DFT results

formula, symmetry, case, method, remark, result, measured
La2Ac2N2Te3, C2/m, -, r²SCANh, -, theoretical band gap Eg 1.82 eV, -
CsCl-type iron monoaluminide, -, +2% uniaxial strain along [001], DFT (PBEsol), -, lowest optical-branch frequency at the BZ center (negative for an imaginary mode) 353.8 cm-1, -
gallium monoselenide, P-3m1, -, r²SCAN+rVV10, -, theoretical Kane energy at the minimum direct band gap 2.49 eV, -
PbMg5S2Se4, Cm, -, B3LYP, -, theoretical band gap Eg 2.69 eV, -
AuPd2AgSn2, P-3m1, -, DFT (PBEsol), without LO-TO splitting, maximum zone-center phonon frequency (no LO-TO splitting) 172 cm-1, -
Bi2SSeTe, R3m, "atomically thin sheet, 1 layer", PBE+D3(BJ), -, cleavage energy 0.44 J/m2, -
alpha-lithium aluminium oxide, R-3m, "+1.5% biaxial strain in the (0001) plane, other dimensions held", PBEsol+D3(BJ), -, orientationally averaged effective hole mass (harmonic average) 1.720 m₀; energy relative to the unstrained structure 5.366 meV atom⁻¹; half-trace of the in-plane stress tensor (compression negative) 7.317 GPa, -
gallium monophosphide, P63mc, on the lattice of InP, HSE03, -, theoretical minimum direct energy gap 0.369 eV, "unstrained GaP (zincblende, F-43m): smallest direct gap 2.78 eV (300 K, at zone centre)"
spinel magnesium indium selenide, -, -, "r²SCAN+rVV10's gap, shifted by Allen-Heine-Cardona theory (r²SCAN) and a learned potential's expansion (of a structure that only it relaxed)", -, "Eg (300 K, r2SCAN phonons) 1.27 eV", -
K2CuNiF6, I4/mmm, -, hybrid DFT (HSE06), -, theoretical smallest direct gap 3.15 eV, -
InGa3As4, P-4m2, -, DFT (PBEsol), -, lattice parameter along the a axis 4.073 Å; lattice constant c 11.57 Å; crystallographic density Dx 5.395 g/cm3; average nearest-neighbor distance 2.480 Å, -
Cs3NaI4, Pm-3m, -, PET-OMAD-S (machine-learned potential), -, compression modulus 11 GPa, -
Rb2V2Al2O7, P1, -, PBE+U, -, lattice parameter along the a axis 5.797 Å; b lattice parameter 5.800 Å; lattice constant c 9.146 Å, -
CaGeN2, R-3m, -, BLYP, -, theoretical minimum direct energy gap 1.810 eV, -
ZnNiMnO4, Imma, -, DFT (r2SCAN), -, average volume per atom 10.1 Å3/atom, -
FeIr5, P4/mmm, "double counting: fixed, kelvin: 600", "PBEsol+DMFT at 600 K with a fixed double counting, paramagnetic", -, PM-state E_gap (DMFT) 0.0 eV; correlation-induced mass enhancement calculated with DMFT 1.9; Sommerfeld coefficient γ per formula unit from DMFT 31.0 mJ/(mol K²); largest long-lived local moment along one axis in paramagnetic DMFT 1.6 μB; largest single-axis instantaneous local moment from dynamical mean-field theory 2.31 μB, -